NiPt4 (I4/m) was studied in r²SCAN, where its largest atomic moment equals 1.05 μB, its magnetisation equals 0.40 T, its size of the spin polarisation at Fermi level equals 43 % and its lead of parallel spins over the best other order equals 31.5 meV per magnetic atom.

Within r²SCAN, Ba7CaMn4Fe4O24 (R3m) is found to have a largest atomic moment of 3.28 μB, a magnetisation of 0.54 T, a size of the spin polarisation at Fermi level of 98 % and a lead of parallel spins over the best other order of -15 meV per magnetic atom.

Cu3O4 (P2_1/c) was studied in r2SCAN+U, where its largest atomic moment equals 0.60 μB and its magnetisation equals 0.00 T.

Within r2SCAN+U, Mg4V3O7 (C2/m) is found to have a largest atomic moment of 2.20 μB, a magnetisation of 0.00 T and a lead of parallel spins over the best other order of -235 meV per magnetic atom.

Within r2SCAN+U+rVV10, Ba2Ca5AgW8O32 (P1) (remark: the magnetic order is undecided) is found to have a largest atomic moment of 0.47 μB, a magnetisation of 0.02 T and a lead of parallel spins over the best other order of 0.0 meV per magnetic atom.

LiMn2Pd3 (Pmmm) was studied in r²SCAN, where its largest atomic moment equals 4.13 μB, its magnetisation equals 0.00 T, its size of the spin polarisation at Fermi level equals 0.00 % and its lead of parallel spins over the best other order equals -77 meV per magnetic atom.

Within r²SCAN, FeCoAl4 (I4_1/amd) (remark: the magnetic order is undecided) is found to have a largest atomic moment of 0.97 μB, a magnetisation of 0.15 T, a size of the spin polarisation at Fermi level of 88 % and a lead of parallel spins over the best other order of 0.0 meV per magnetic atom.

HfCrSi (Pnma) was studied in r²SCAN, where its largest atomic moment equals 2.52 μB, its magnetisation equals 0.00 T, its size of the spin polarisation at Fermi level equals 0.00 % and its lead of parallel spins over the best other order equals -220 meV per magnetic atom.

La3Nb2Ge2 (P2/m) was studied in r²SCAN (remark: the magnetic order is undecided), where its largest atomic moment equals 0.17 μB, its magnetisation equals 0.03 T, its size of the spin polarisation at Fermi level equals 15 % and its lead of parallel spins over the best other order equals 0.0 meV per magnetic atom.

Within r2SCAN+U, CaLaCrTiO6 (Pc) is found to have a largest atomic moment of 2.37 μB, a magnetisation of 0.00 T and a lead of parallel spins over the best other order of -11 meV per magnetic atom.

Sc4As3 (I-43d) was studied in r²SCAN, where its largest atomic moment equals 0.38 μB, its magnetisation equals 0.22 T, its size of the spin polarisation at Fermi level equals 28 % and its lead of parallel spins over the best other order equals 10 meV per magnetic atom.

ScMoSi (P-62m) was studied in r²SCAN (remark: the magnetic order is undecided), where its largest atomic moment equals 0.56 μB, its magnetisation equals 0.17 T, its size of the spin polarisation at Fermi level equals 28 % and its lead of parallel spins over the best other order equals 3 meV per magnetic atom.

Ta4Mo3S14 (R3) was studied in r²SCAN, where its largest atomic moment equals 0.37 μB, its magnetisation equals 0.00 T, its size of the spin polarisation at Fermi level equals 0.00 % and its lead of parallel spins over the best other order equals -7 meV per magnetic atom.

Ba2CaRuSb3 (Pmmm) was studied in r²SCAN, where its largest atomic moment equals 0.51 μB, its magnetisation equals 0.00 T, its size of the spin polarisation at Fermi level equals 0.00 % and its lead of parallel spins over the best other order equals -11 meV per magnetic atom.

Within r²SCAN, Er2MnIr3 (P6_3/mmc) (remark: 4f moments left out) is found to have a largest atomic moment of 3.41 μB, a magnetisation of 0.00 T, a size of the spin polarisation at Fermi level of 0.00 % and a lead of parallel spins over the best other order of -81 meV per magnetic atom.

Within r²SCAN, C15b HfNi5 is found to have a largest atomic moment of 0.64 μB, a magnetisation of 0.24 T, a size of the spin polarisation at Fermi level of 59 % and a lead of parallel spins over the best other order of 51 meV per magnetic atom.

Li3Ni4SbO8 (C2/m) was studied in HSE06, where its largest atomic moment equals 1.69 μB, its magnetisation equals 0.31 T and its lead of parallel spins over the best other order equals -48 meV per magnetic atom.

Within r2SCAN+U, CaFeScO4 (P4_122) is found to have a largest atomic moment of 3.86 μB, a magnetisation of 0.00 T and a lead of parallel spins over the best other order of -7 meV per magnetic atom.

Ti2In5 (P4/mbm) was studied in r²SCAN, where its largest atomic moment equals 0.80 μB, its magnetisation equals 0.00 T, its size of the spin polarisation at Fermi level equals 0.00 % and its lead of parallel spins over the best other order equals -14 meV per magnetic atom.

Within r²SCAN, Ba4CoS5 (Pmc21) is found to have a largest atomic moment of 2.36 μB, a magnetisation of 0.00 T and a lead of parallel spins over the best other order of -24 meV per magnetic atom.

Within r²SCAN, FeCoPd2Pt2 (Amm2) is found to have a largest atomic moment of 3.44 μB, a magnetisation of 0.92 T, a size of the spin polarisation at Fermi level of 25 % and a lead of parallel spins over the best other order of 35 meV per magnetic atom.

Within r²SCAN, Hf4Fe2In5 (Pbam) is found to have a largest atomic moment of 1.62 μB, a magnetisation of 0.00 T, a size of the spin polarisation at Fermi level of 0.00 % and a lead of parallel spins over the best other order of -11 meV per magnetic atom.

Within r2SCAN+rVV10, Y5Fe2Te2 (Cmcm) is found to have a largest atomic moment of 2.35 μB, a magnetisation of 0.00 T, a size of the spin polarisation at Fermi level of 0.00 % and a lead of parallel spins over the best other order of -12 meV per magnetic atom.

Within r2SCAN+U, Li5CuCo3Si3O12 (Pc) is found to have a largest atomic moment of 2.52 μB, a magnetisation of 0.00 T and a lead of parallel spins over the best other order of -3 meV per magnetic atom.